Formula & Space group & System & Theory & Remark & Result \\
\hline
CsKCo2Br8 & P-1 & - & r2SCAN+U+rVV10 & - & E_above_hull 127 meV per atom; crystal density 3.75 g/cm3 \\
IrO2 & P42/mnm & dilute W solute & r2SCAN meta-GGA & it replaces Ir; with a chemical potential of -0.65 eV for the replaced atom & E$_{sol}$ relative to the pure solute element -4.22 eV \\
K2InCl5·H2O & Pnma & - & r2SCAN meta-GGA & - & energy separation ΔE to the next valence band 0.00 eV \\
AgSbCl$_6$ & C2/m & - & r2SCAN+rVV10 & - & m$_e$* at 12° from c 1.0 mₑ; conduction-band effective mass along b 2.3 mₑ; effective mass of electrons at an angle of 12° to the normal of the (100) plane 3.4 mₑ \\
BaBS3 & P21/c & - & r2SCAN meta-GGA & - & mean sound velocity (Debye average) 1.71 km s⁻¹; maximum speed of sound in any direction 5.17 km s⁻¹; minimum acoustic velocity v$_{min}$ over all propagation directions 1.00 km s⁻¹; acoustic impedance Z (polycrystal) 10.0 MRayl; amorphous limit of the lattice thermal conductivity at room temperature from the Cahill model 0.40 W m⁻¹ K⁻¹ \\
TiRu$_4$Ge$_3$ & I4/mmm & - & HISS & - & N(E) within ~0.2 eV of E$_F$ 0.114 states/eV per atom \\
PrPdHg & P$\bar{6}$2m & - & r2SCAN meta-GGA & - & color coordinate L* 76; redness (a*) 1; yellowness (b*) 5; C*$_{ab}$ 5 \\
ScZr5Al2 & Pbam & - & r2SCAN meta-GGA & - & interband ε$_2$ at 0.5 eV 87; interband ε$_2$ at 0.75 eV 70; interband ε$_2$ at 1 eV 49; interband ε$_2$ at 1.25 eV 38; interband ε$_2$ at 1.5 eV 31; interband ε$_2$ at 2 eV 23 \\